DFT results

Calculations on tetragonal Ag₂SbTi (space group P4/mmm, #123) with BLYP yield a volume of the conventional unit cell (4 atoms) of 81.67 Å³.
Calculations on 1T-SSeSn with PBE+D3(BJ) yield a volume of the conventional unit cell of 72.11 Å³ and a number of formula units Z of 1.
Calculations on zinc blende ZnS (space group F-43m, #216) with AM05 yield a volume of the conventional unit cell (8 atoms) of 157.7 Å³.
With r2SCAN+U, we obtain for tetragonal BaLaO₆Ti₂ (space group P4/mmm, #123) a volume of the conventional unit cell of 125.4 Å³ and a number of atoms in the cell of 10.
Calculations on eta-AuSn₄ (space group Ccce, #68) with PBEsol yield a volume of the conventional unit cell of 498.0 Å³ and a number of atoms in the cell of 20.
Calculations on Li2Cr3BiO8 (space group R-3m) with PBE+U yield a volume of the conventional unit cell (hexagonal axes) of 486.8 Å³ and a number of atoms in the cell of 42.
Calculations on tetragonal GeIrNi (space group P4/nmm, #129) with PBEsol yield a volume of the conventional unit cell (6 atoms) of 78.18 Å³.
Calculations on SnSiGe2 (space group C2/m) with HSE06 yield a volume of the conventional unit cell (16 atoms) of 397.6 Å³ and a volume per atom of 24.85 Å³.
Calculations on orthorhombic MoO₃Y (space group Pnma, #62) with HSE06 yield a volume of the conventional unit cell of 241.6 Å³ and a number of atoms in the cell of 20.
With MACE-MPA-0 (machine-learned potential), we obtain for orthorhombic B₄CoCr₄Ni (space group Pmmm, #47) a volume of the conventional unit cell of 86.92 Å³ and a number of formula units Z of 1.
Calculations on Ta2NbSbO10 (space group Pm) with PBEsol yield a volume of the conventional unit cell of 231.1 Å³ and a number of formula units Z of 1.
With r2SCAN+U, we obtain for monoclinic Er₇Mn₈O₂₄ (space group Pm, #6) a volume of the conventional unit cell of 427.0 Å³ and a number of atoms in the cell of 39.